Calculations on TaNi$_3$ (R$\bar{3}$m) with PET-OMat-S (machine-learned potential) yield a heat of formation of -0.3 eV per atom.
With r2SCAN meta-GGA, we obtain for TaNb4Au (P2/m) a per-atom electron population of the occupied Ta(5d) states of 3.9, a DOS-weighted average of E − E$_F$ over occupied Ta 5d states of -1.95 eV, a per-atom electron population of the occupied Nb(4d) states of 4.3, a DOS-weighted average of E − E$_F$ over occupied Nb 4d states of -1.79 eV, a per-atom electron population of the occupied Au(5d) states of 9.5 and a DOS-weighted average of E − E$_F$ over occupied Au 5d states of -5.29 eV.
With r2SCAN meta-GGA, we obtain for La$_2$Ni$_4$GaGe$_3$ (P$\bar{4}$m2) a reflectance at 450 nm of 40 %, a reflectance at 550 nm of 47 %, a reflectance at 633 nm of 52 % and a reflectance at 650 nm of 53 %.
Calculations on LiScC (F-43m) with r2SCAN shifted to the HSE06 gap yield a 589 nm absorption coefficient due to k-conserving transitions of 15 per μm and an ideal PCE at 0.5 μm absorber thickness (direct transitions only) of 28.7 %.